DFT results

tetragonal CuLu$_{2}$O$_{4}$ in I4/mmm by DFT (r2SCAN) → T$_{N}$ 196 K, mean-field critical temperature 413 K, Weiss constant θ -333 K, bandwidth of the spin-wave dispersion 577 meV, maximum spin wave speed c$_{max}$ 170 km/s
trigonal Cl$_{6}$NiSn in P$\bar{3}$1c by r2SCAN+U+rVV10 → T$_{N}$ 3.2 K, mean-field critical temperature 4.0 K, Weiss constant θ -3.0 K, bandwidth of the spin-wave dispersion 1.1 meV
orthorhombic Fe$_{2}$Na$_{3}$S$_{4}$ in Pnma by DFT (r2SCAN) → T$_{N}$ 190 K, mean-field critical temperature 1050 K, Weiss constant θ -407 K, bandwidth of the spin-wave dispersion 138 meV, maximum spin wave speed c$_{max}$ 37 km/s, lowest magnon velocity 11 km/s